formula	symmetry	method	unit cell volume [Å³]	number of formula units Z
Ca3Ag2Ga	P4/mmm	rMS-RPBEl	157.5	1